Calculated properties

According to PET-OMat-S (machine-learned potential), ordered Sn$_{0.5}$Ge$_{0.5}$ (P3m1) has a lowest optical phonon at the zone centre (negative if imaginary) of 32.94 cm⁻¹.

According to HSE06, BiMoN3 (Pmc21) (on the lattice of YMoN3) has a lowest optical phonon at the zone centre (negative if imaginary) of 41.16 cm⁻¹.

According to r2SCAN, ordered Mg$_{0.25}$Cd$_{0.75}$S (P$\bar{4}$3m) ((001)-plane biaxial strain: -2.4%, cell clamped out of plane) has a lowest optical phonon at the zone centre (negative if imaginary) of 46.57 cm⁻¹.

According to SevenNet-l3i5+D3(BJ) (machine-learned potential), GdSeF (P4/nmm) has a lowest optical phonon at the zone centre (negative if imaginary) of 71.36 cm⁻¹.

According to r2SCAN, Al1 Co1 Cu1 Ti1 (F$\bar{4}$3m) (in the TiIrCoAl lattice) has a lowest optical phonon at the zone centre (negative if imaginary) of 163.4 cm⁻¹.

At the PET-OMAD-S (machine-learned potential) level, B2 La1 Mo2 N1 (I4/mmm) shows a lowest optical phonon at the zone centre (negative if imaginary) of 92.16 cm⁻¹.

At the PBEsol level, Ba1 Cu1 Sn1 (P4/nmm) shows a lowest optical phonon at the zone centre (negative if imaginary) of 22.21 cm⁻¹.

According to HSEsol, P1 Si1 W2 (P4mm) has a lowest optical phonon at the zone centre (negative if imaginary) of 165.8 cm⁻¹.

According to PET-OMAD-S (machine-learned potential), Pt1 Ru1 Sc2 (P4/mmm) has a lowest optical phonon at the zone centre (negative if imaginary) of 121.0 cm⁻¹.

At the PET-OMat-S (machine-learned potential) level, PdSe2 (P21/c) (at 3 GPa) shows a lowest optical phonon at the zone centre (negative if imaginary) of 73.08 cm⁻¹.

According to CHGNet 0.3.0 (machine-learned potential), A15 V$_{3}$Pt (Pm$\bar{3}$n) (uniaxially strained by -0.75% along [110]) has a lowest optical phonon at the zone centre (negative if imaginary) of -41.01 cm⁻¹.

According to r2SCAN, SrPbSn2O6 (R3) has a lowest optical phonon at the zone centre (negative if imaginary) of 92.14 cm⁻¹, a mean electronic relative permittivity of 4.270, a long-wavelength refractive index (mean over directions) of 2.066 and a birefringence (extraordinary less ordinary index) of -0.027.